Calculated properties

Within Boltzmann equation in PET-OMat, on a structure that the potential relaxed and DFT didn't, CrGeNdO$_{5}$ (space group No. 55) (temperature: 300) is found to have a phonon ⟨Γ/ω⟩ at room temperature (MLIP, BTE) of 1.52 %, a relative coherence contribution to the lattice thermal conductivity at room temperature (BTE, machine-learned potential) of 6.98 %, a relative contribution of four-phonon processes to the scattering of heat-carrying modes at room temperature, from the Boltzmann transport equation with a machine-learned potential of 3.0 % and a phonon MFP at 50% of cumulative κ$_{L}$ at room temperature from the Boltzmann transport equation with an MLIP of 47.0 nm.

Within Boltzmann equation in PET-OMat, on a structure that the potential relaxed and DFT didn't, Cu$_{2}$O$_{5}$Y$_{2}$ (space group No. 33) (temperature: 300) is found to have a phonon ⟨Γ/ω⟩ at room temperature (MLIP, BTE) of 2.03 %, a relative coherence contribution to the lattice thermal conductivity at room temperature (BTE, machine-learned potential) of 7.15 %, a relative contribution of four-phonon processes to the scattering of heat-carrying modes at room temperature, from the Boltzmann transport equation with a machine-learned potential of 5.5 % and a phonon MFP at 50% of cumulative κ$_{L}$ at room temperature from the Boltzmann transport equation with an MLIP of 68.4 nm.